DFT results

Ba2ScMoO6 (I4/mmm, #139)
functional: r2SCAN+U
unit-cell volume (Z = 2): 275.6 Å³

LaY2Cd (Pmm2, #25)
functional: r²SCAN
unit-cell volume: 122.7 Å³
number of formula units Z: 1
volume per atom: 30.67 Å³

Li8PbHg4Sn3Te16 (P-4, #81)
functional: r2SCAN+rVV10
unit-cell volume: 1049 Å³
number of atoms in the cell: 32
volume per atom: 32.77 Å³

cubic perovskite YPd3B
functional: r²SCAN
unit-cell volume (5 atoms): 79.35 Å³

TaNb2N3 (Cm)
functional: GGA-PBE
unit-cell volume: 131.9 Å³
number of atoms in the cell: 12
volume per atom: 10.99 Å³

SiC (silicon carbide) (I212121, #24)
functional: GFN1-xTB (tight binding)
unit-cell volume (16 atoms): 185.0 Å³
volume per atom: 11.56 Å³

CdZn2PAs (P4mm, #99)
functional: GGA-PBE
unit-cell volume: 107.7 Å³
number of atoms in the cell: 5
volume per atom: 21.55 Å³

VMoO5 (vanadyl molybdate) (P4/n, #85)
functional: r2SCAN+rVV10
unit-cell volume: 178.4 Å³
number of atoms in the cell: 14
volume per atom: 12.74 Å³

CuPdAs (F-43m, #216)
functional: PET-OMat-S (machine-learned potential)
unit-cell volume: 198.7 Å³
number of formula units Z: 4

Hf4PdC3 (R-3m)
functional: r²SCAN
unit-cell volume (hexagonal axes, Z = 3): 338.9 Å³

Si2CO6 (C222)
functional: SevenNet-l3i5 (machine-learned potential)
unit-cell volume: 212.9 Å³
number of formula units Z: 2

Hf2TaNbC4 (P2/m, #10)
functional: OFR2
unit-cell volume: 93.36 Å³
number of atoms in the cell: 8
volume per atom: 11.67 Å³